Simulation summary

crystal & symmetry & case & theory & remark & result \\
\hline
trigonal La3BiSe2 (lanthanum bismuth selenide) & No. 164 & - & r2SCAN meta-GGA & - & D(E) averaged from about 0.2 eV below to about 0.2 eV above EF 0.482 states/eV per atom \\
YScPdCu & F-43m & - & HSE06 hybrid DFT & - & D(E) averaged from about 0.2 eV below to about 0.2 eV above EF 0.572 states/eV per atom; mean Fermi velocity ⟨vF⟩ 6.322 10⁵ m/s; modulus of rigidity (Hill average) 26.98 GPa; Young's modulus (Voigt–Reuss–Hill average) 73.60 GPa; stiffness matrix element C11 138.2 GPa; stiffness matrix element C12 65.96 GPa \\
hexagonal Zr4AlSiN2 & No. 187 & - & v2-sregTM & - & D(E) averaged from about 0.2 eV below to about 0.2 eV above EF 0.395 states/eV per atom \\
orthorhombic intermetallic IrCoRhAl4 & No. 38 & +2% biaxial strain parallel to (001), zero out-of-plane strain & optB86b-vdW & - & D(E) averaged from about 0.2 eV below to about 0.2 eV above EF 0.467 states/eV per atom \\
tetragonal In3GaAs3P & No. 123 & (001) plane strained biaxially by +2.4% & SCAN & - & D(E) averaged from about 0.2 eV below to about 0.2 eV above EF 0.560 states/eV per atom \\
cubic intermetallic CrIr3 & No. 221 & - & r²SCAN+SOC & - & D(E) averaged from about 0.2 eV below to about 0.2 eV above EF 0.686 states/eV per atom; largest single-site spin moment (m_max) 2.479 μB; largest single-atom μ_orb (magnitude) 0.091 μB \\
rhombohedral AgCuBr6 (silver copper bromide) & No. 148 & - & r2SCAN meta-GGA & - & D(E) averaged from about 0.2 eV below to about 0.2 eV above EF 1.023 states/eV per atom \\
cubic CaAlF6 (calcium aluminum fluoride) & No. 225 & - & HSEsol & - & D(E) averaged from about 0.2 eV below to about 0.2 eV above EF 1.168 states/eV per atom \\
tetragonal intermetallic V8Ru(101) surface & No. 139 & film 11.2 angstroms in thickness & BLYP & - & D(E) averaged from about 0.2 eV below to about 0.2 eV above EF 1.232 states/eV per atom \\
tetragonal intermetallic LuNiGa5 & No. 123 & +4.5% biaxial strain parallel to (001), zero out-of-plane strain & r²SCAN+SOC & - & D(E) averaged from about 0.2 eV below to about 0.2 eV above EF 0.375 states/eV per atom; E(ε) − E(0) 39.70 meV atom⁻¹; ⟨σ∥⟩ (tension positive) 7.693 GPa \\
tetragonal intermetallic Ta7Mo & No. 123 & - & GGA-PBEsol & - & D(E) averaged from about 0.2 eV below to about 0.2 eV above EF 1.201 states/eV per atom; modulus of rigidity (Hill average) 68.51 GPa; Young's modulus (Voigt–Reuss–Hill average) 185.8 GPa; stiffness matrix element C11 312.8 GPa; stiffness matrix element C12 170.9 GPa; stiffness matrix element C13 165.3 GPa \\
MgZnIn & P-6m2 & (11-20) surface, 9.3 Å film & HSE06 hybrid DFT & doubtful & D(E) averaged from about 0.2 eV below to about 0.2 eV above EF 0.411 states/eV per atom \\